When Mn1 O6 Sr2 Ti1 [P4/mmm] is calculated with SevenNet-l3i5 (machine-learned potential) (remark: not the ground state), the conventional cell volume (Z = 1) is 119.7 Å³.